DFT-HSE06 gives orthorhombic Ga3S2Se [Cmcm, orthorhombic] a unit-cell volume of 1229 Å³ and a number of formula units Z of 8.

DFT-r2SCAN gives type-I clathrate Ba4Si23 a unit-cell volume of 1109 Å³ and a number of atoms in the cell of 54.

DFT-PBE gives orthorhombic Au2KLiS2 [Amm2, orthorhombic] a unit-cell volume of 319.4 Å³ and a number of atoms in the cell of 12.

r2SCAN+rVV10 predicts that AlMn [P4/mmm] (remark: not the ground state; doubtful: it relaxed to a cell whose proportions differ from the given one's by over 8%) has a unit-cell volume of 28.03 Å³, a number of atoms in the cell of 2 and a volume per atom of 14.02 Å³.

DFT-r2SCAN predicts that hexagonal Bi3La5 [P63/mcm, hexagonal] has a unit-cell volume (Z = 2) of 552.8 Å³.

Stillinger-Weber (force field) gives monoclinic Hg2S3Zn [Cc, monoclinic] a unit-cell volume (Z = 4) of 557.4 Å³.

DFT-HSE06 predicts that KZnSb [P4/nmm] has a unit-cell volume of 175.3 Å³, a number of atoms in the cell of 6 and a volume per atom of 29.21 Å³.

r2SCAN+rVV10 gives tetragonal O4PbZr [P-421m, tetragonal] a unit-cell volume of 147.4 Å³ and a number of formula units Z of 2.

GFN1-xTB (tight binding) predicts that β-elemental tin has a unit-cell volume of 89.06 Å³, a number of atoms in the cell of 4 and a volume per atom of 22.26 Å³.

r2SCAN0 gives hexagonal F6Rb2Th [P-62m, hexagonal] a unit-cell volume (9 atoms) of 154.3 Å³.

PET-MAD-S 1.6 (machine-learned potential) gives InGaPSb [Pmm2] a unit-cell volume of 108.5 Å³ and a number of atoms in the cell of 4.

PET-MAD-S 1.6 (machine-learned potential) gives cubic P4Si3 [Fd-3m, cubic] a unit-cell volume (56 atoms) of 953.0 Å³ and a volume per atom of 17.02 Å³.

DFT-HSE06 gives Pb2C [I-4m2] a unit-cell volume of 295.4 Å³, a number of atoms in the cell of 12 and a volume per atom of 24.62 Å³.

DFT-r2SCAN gives orthorhombic Hf3O9Pb2Sn [Cmmm, orthorhombic] a unit-cell volume of 418.0 Å³, a number of atoms in the cell of 30 and a volume per atom of 13.93 Å³.

PET-OMat-S (machine-learned potential) gives C15b MgNi4Y a unit-cell volume (Z = 4) of 340.6 Å³.

DFT-PBEsol gives orthorhombic MgS3Th [Cmcm, orthorhombic] a unit-cell volume of 415.2 Å³, a number of atoms in the cell of 20 and a volume per atom of 20.76 Å³.

DFT-r2SCAN gives hexagonal Fe6Sb3Si [P63/m, hexagonal] a unit-cell volume of 339.8 Å³ and a number of formula units Z of 2.

HSE03 predicts that Sc6AlGaO2 [Fmmm] has a unit-cell volume (40 atoms) of 681.4 Å³.

DFT-PBEsol predicts that rhombohedral BN2Sc [R3m, rhombohedral] has a unit-cell volume (hexagonal axes, 12 atoms) of 117.7 Å³.

DFT-r2SCAN gives Sr8Ca18MgO27 [R-3m] a unit-cell volume (hexagonal axes, 162 atoms) of 2368 Å³.

DFT-PBE gives LuScO3 [Pnma] a unit-cell volume (Z = 4) of 245.5 Å³ and a volume per atom of 12.27 Å³.

r2SCAN+rVV10 gives trigonal CsNaO16Sr12Tl6 [P3m1, trigonal] a unit-cell volume of 705.2 Å³, a number of formula units Z of 1 and a volume per atom of 19.59 Å³.

DFT-r2SCAN gives MgSe [P42/mnm] a unit-cell volume (Z = 4) of 219.2 Å³ and a volume per atom of 27.40 Å³.

r2SCAN+rVV10 gives orthorhombic AgBaO9P3 [P212121, orthorhombic] a unit-cell volume (56 atoms) of 786.8 Å³ and a volume per atom of 14.05 Å³.